[r²SCAN] CaCuGeO4·H2O (space group P21/c, #14): elastic tensor component C44 = 50.8 GPa, elastic tensor component C55 = 30.5 GPa, elastic tensor component C66 = 52.6 GPa, elastic tensor component C15 = 5.3 GPa, elastic tensor component C25 = 5.7 GPa, elastic tensor component C35 = -9.4 GPa
[r²SCAN] Sc5Hf3As8 (space group R-3m): elastic tensor component C11 = 196 GPa, elastic tensor component C12 = 52.7 GPa, elastic tensor component C13 = 70.3 GPa, elastic tensor component C33 = 178 GPa, elastic tensor component C44 = 88.0 GPa, elastic tensor component C14 = -24.4 GPa